| Crystal | Symmetry | System | Theory | Lattice thermal conductivity κL [W/m-K] | Monoisotopic lattice thermal conductivity [W/m-K] | Phonon thermal conductivity for a grain size of 100 nm [W/m-K] | Lattice thermal diffusivity αL [mm²/s] | Isochoric heat capacity per unit volume [MJ/(m³ K)] | Specific-heat-weighted anharmonic phonon linewidth in percent of frequency |
|---|---|---|---|---|---|---|---|---|---|
| TiFeRuSn | F4̄3m | at T = 300 K | DFT (r2SCAN) | 16 | 17 | 10 | 6.0 | 2.62 | 0.34 |